DFT results

| crystal | symmetry | theory | result |
|---|---|---|---|
| Ba2Pd3AgSb4 | P-4m2 | r2SCAN+rVV10 | electric field gradient (EFG) Vzz at barium nuclei 2.36 ×10²¹ V/m²; electric field gradient asymmetry η at the barium nucleus 0.78; absolute value of eQV_zz/h at the barium nucleus 13.5 MHz; Ba NQR frequency ν_NQR (highest line) 7.37 MHz; electric field gradient (EFG) Vzz at silver nuclei -0.18 ×10²¹ V/m²; electric field gradient asymmetry η at the silver nucleus 0.00 |
| ordered W0.5Mo0.5 | P4/nmm, No. 129 | r2SCAN | electric field gradient (EFG) Vzz at tungsten nuclei -1.87 ×10²¹ V/m²; electric field gradient asymmetry η at the tungsten nucleus 0.00; electric field gradient (EFG) Vzz at molybdenum nuclei 0.85 ×10²¹ V/m²; electric field gradient asymmetry η at the molybdenum nucleus 0.00; absolute value of eQV_zz/h at the molybdenum nucleus 0.450 MHz; Mo NQR frequency ν_NQR (highest line) 0.135 MHz |
| Ca2Pt2Au | C2/c, No. 15 | r2SCAN | electric field gradient (EFG) Vzz at calcium nuclei 1.90 ×10²¹ V/m²; electric field gradient asymmetry η at the calcium nucleus 0.60; absolute value of eQV_zz/h at the calcium nucleus 1.88 MHz; Ca NQR frequency ν_NQR (highest line) 0.387 MHz |
| NaHfO(PO4) | C2/c, No. 15 | r2SCAN | electric field gradient (EFG) Vzz at sodium nuclei -2.29 ×10²¹ V/m²; electric field gradient asymmetry η at the sodium nucleus 0.45; absolute value of eQV_zz/h at the sodium nucleus 5.76 MHz; Na NQR frequency ν_NQR (highest line) 2.97 MHz; electric field gradient (EFG) Vzz at hafnium nuclei -52.5 ×10²¹ V/m²; electric field gradient asymmetry η at the hafnium nucleus 0.29 |